Computed values

We ran r²SCAN on Ba1 F8 Gd1 Na2 [I$\bar{4}$m2, tetragonal] and found that its nearest neighbours (Gd–F) is 2.30 Å, its nearest neighbours (Na–F) is 2.48 Å and its nearest neighbours (Ba–F) is 2.59 Å. When Ag3 F8 Rh1 [C222, orthorhombic] is calculated with r²SCAN, the nearest neighbours (Rh–F) is 1.94 Å and the nearest neighbours (Ag–F) is 2.10 Å. When SrLa2Au3 [P4/mmm] is calculated with r²SCAN, the nearest neighbours (La–Au) is 3.17 Å and the nearest neighbours (Sr–Au) is 3.41 Å. When Al1 In1 Mg1 Te4 [I$\bar{4}$, tetragonal] is calculated with r2SCAN+rVV10, the nearest neighbours (Al–Te) is 2.63 Å, the nearest neighbours (Mg–Te) is 2.80 Å and the nearest neighbours (In–Te) is 2.81 Å. When Ti3PtO [I4/mcm] is calculated with r²SCAN, the nearest neighbours (Ti–O) is 2.04 Å and the nearest neighbours (Ti–Pt) is 2.69 Å. When Ir4Cu2B3 [Amm2] is calculated with r²SCAN, the nearest neighbours (Ir–B) is 2.11 Å and the nearest neighbours (Cu–Cu) is 2.44 Å. We ran r²SCAN on Al3 La1 Ni1 [Pnma, orthorhombic] and found that its nearest neighbours (Ni–Al) is 2.35 Å and its nearest neighbours (La–Al) is 3.13 Å. When La2ZnNiO6 [C2/m] is calculated with r2SCAN+U, the nearest neighbours (Ni–O) is 1.88 Å, the nearest neighbours (Zn–O) is 2.03 Å and the nearest neighbours (La–O) is 2.42 Å. When Bi1 C1 Ti6 [R$\bar{3}$m, rhombohedral] is calculated with r²SCAN, the nearest neighbours (Ti–C) is 2.08 Å and the nearest neighbours (Ti–Bi) is 2.90 Å. We ran r²SCAN on Pt5 Sc4 Zn1 [P4/mmm, tetragonal] and found that its nearest neighbours (Pt–Zn) is 2.71 Å and its nearest neighbours (Sc–Pt) is 2.78 Å. We ran r2SCAN+rVV10 on Br2 Cl2 Pd1 Rb2 [Cmmm, orthorhombic] and found that its nearest neighbours (Pd–Cl) is 2.32 Å, its nearest neighbours (Pd–Br) is 2.46 Å and its nearest neighbours (Rb–Cl) is 3.31 Å. We ran r²SCAN on As2 K1 O8 Ta1 [C2/m, monoclinic] and found that its nearest neighbours (As–O) is 1.62 Å, its nearest neighbours (Ta–O) is 1.94 Å and its nearest neighbours (K–O) is 2.84 Å. When NaPuO3 [Pnma] is calculated with r²SCAN, the nearest neighbours (Pu–O) is 2.07 Å and the nearest neighbours (Na–O) is 2.39 Å. When Ac1 O5 Pu1 [Immm, orthorhombic] is calculated with r²SCAN, the nearest neighbours (Pu–O) is 1.87 Å and the nearest neighbours (Ac–O) is 2.49 Å. We ran r²SCAN on beta-LiPb [Pm$\bar{3}$m, cubic] and found that its nearest neighbours (Li–Pb) is 3.07 Å. We ran r²SCAN on Mn3 Zr1 [R$\bar{3}$m, rhombohedral] and found that its nearest neighbours (Mn–Mn) is 2.53 Å and its nearest neighbours (Zr–Mn) is 2.93 Å. We ran r²SCAN on N4 Pu1 Sm2 [Pbam, orthorhombic] and found that its nearest neighbours (Pu–N) is 1.97 Å and its nearest neighbours (Sm–N) is 2.39 Å. When Ru2CrGe [Fm-3m] is calculated with r²SCAN, the nearest neighbours (Ru–Cr) is 2.58 Å and the nearest neighbours (Ru–Ge) is 2.58 Å. We ran r2SCAN+rVV10 on TlUTiTe5 [Pmma] and found that its nearest neighbours (Ti–Te) is 2.77 Å, its nearest neighbours (Te–Te) is 3.05 Å, its nearest neighbours (U–Te) is 3.07 Å and its nearest neighbours (Tl–Te) is 3.58 Å. We ran r2SCAN+rVV10 on Bi2 S6 Tl3 Y1 [C2/m, monoclinic] and found that its nearest neighbours (Y–S) is 2.76 Å, its nearest neighbours (Bi–S) is 2.83 Å and its nearest neighbours (Tl–S) is 3.17 Å. We ran r²SCAN on RhPd3As2 [Ibam] and found that its nearest neighbours (Pd–As) is 2.40 Å and its nearest neighbours (Rh–As) is 2.44 Å. When La5Ir3Ga2 [I213] is calculated with r²SCAN, the nearest neighbours (Ir–Ga) is 2.69 Å and the nearest neighbours (La–Ir) is 2.85 Å. We ran r²SCAN on Ag1 Au1 Sc1 Y1 [P4mm, tetragonal] and found that its nearest neighbours (Sc–Au) is 2.91 Å, its nearest neighbours (Sc–Ag) is 2.95 Å and its nearest neighbours (Y–Au) is 3.12 Å. When F12 K4 Mg3 V1 [Im$\bar{3}$m, cubic] is calculated with r2SCAN+U, the nearest neighbours (Mg–F) is 1.96 Å, the nearest neighbours (V–F) is 2.06 Å and the nearest neighbours (K–F) is 2.84 Å.